Calculated properties

tetragonal Al3AgLa (space group I4mm) was studied in DFT-PBE, where its unit cell volume equals 213.0 Å³ and its number of formula units Z equals 2.
Within DFT-r2SCAN, LaAuO (space group P4/nmm) is found to have a volume of the unit cell of 123.7 Å³, a number of formula units Z of 2 and a volume per atom of 20.61 Å³.
Within vdW-DF-cx, CuInTe2 (space group I-42d) is found to have a volume of the unit cell (16 atoms) of 479.7 Å³.
monoclinic CuBi2TlS4 (space group P2/m) was studied in DFT-r2SCAN, where its cell volume (16 atoms) equals 399.7 Å³.
Within DFT-PBEsol, tetragonal AlPu3 (space group P4mm) is found to have a cell volume V (4 atoms) of 78.17 Å³ and a volume per atom of 19.54 Å³.
Within PET-OMat-S (machine-learned potential), Pd3NiGe8 (space group C2) is found to have a unit cell volume of 415.2 Å³ and a number of formula units Z of 2.
Within r2SCAN+D3(BJ), orthorhombic Al2In2As3P (space group Amm2) is found to have a unit cell volume of 391.8 Å³ and a number of formula units Z of 2.
monoclinic GaInAlBSb2As2 (space group Pm) was studied in DFT-PBEsol, where its conventional cell volume (8 atoms) equals 193.0 Å³ and its volume per atom equals 24.13 Å³.
Within PET-OMAD-S (machine-learned potential), orthorhombic CuGe2As3 (space group Imm2) is found to have a conventional cell volume of 262.1 Å³, a number of atoms in the cell of 12 and a volume per atom of 21.84 Å³.
Within DFT-r2SCAN, Ca2CrRe2O12 (space group Pba2) is found to have a conventional cell volume (68 atoms) of 1138 Å³.
Within DFT-r2SCAN, orthorhombic TiCdO3 (space group Pnma) is found to have a unit cell volume of 219.6 Å³ and a number of atoms in the cell of 20.
trigonal PbSn3Cs4Sb4 (space group P3m1) was studied in DFT-PBEsol, where its unit cell volume (12 atoms) equals 483.2 Å³ and its volume per atom equals 40.26 Å³.
Within r2SCAN+rVV10, trigonal Ni2ZrCaAs2 (space group P-3m1) is found to have a conventional cell volume (Z = 1) of 103.9 Å³.
Within SevenNet-0 (machine-learned potential), rhombohedral In4C3 (space group R-3m) is found to have a volume of the conventional unit cell (hexagonal axes) of 349.9 Å³ and a number of atoms in the cell of 21.
aragonite-type PbCO3 was studied in DFT-PBEsol, where its unit cell volume equals 265.9 Å³ and its number of formula units Z equals 4.
Within MACE-MPA-0 (machine-learned potential), cubic SnZrMg2O6 (space group Fm-3m) is found to have a cell volume of 540.0 Å³ and a number of formula units Z of 4.
Within DFT-r2SCAN, tetragonal Ag2CuSc4 (space group I4/mmm) is found to have a volume of the unit cell (Z = 2) of 276.9 Å³.
tetragonal MoTaO4 (space group I41md) was studied in PET-OMat-S (machine-learned potential) (remark: doubtful: it relaxed to a cell whose proportions differ from the given one's by over 8%), where its cell volume V equals 298.6 Å³, its number of atoms in the cell equals 24 and its volume per atom equals 12.44 Å³.
RaSrAs2 (space group P-62m) was studied in r2SCAN+rVV10, where its conventional cell volume equals 416.8 Å³ and its number of formula units Z equals 3.
GdY2Sc2ZrO12 (space group Cm) was studied in DFT-r2SCAN, where its unit cell volume (Z = 4) equals 870.5 Å³.
tetragonal AgBaO2 (space group P4/mmm) was studied in DFT-r2SCAN, where its unit cell volume (4 atoms) equals 66.98 Å³ and its volume per atom equals 16.75 Å³.
Within r2SCAN+rVV10, orthorhombic ThAgRbTe3 (space group Cmcm) is found to have a conventional cell volume (Z = 4) of 839.0 Å³ and a volume per atom of 34.96 Å³.
BaAuIn3 (space group Fmm2) was studied in DFT-r2SCAN, where its unit cell volume (Z = 4) equals 557.2 Å³.
Within r2SCAN+D3(BJ), CuLaO2 (space group R-3m) is found to have a unit-cell volume (hexagonal axes, Z = 3) of 160.0 Å³.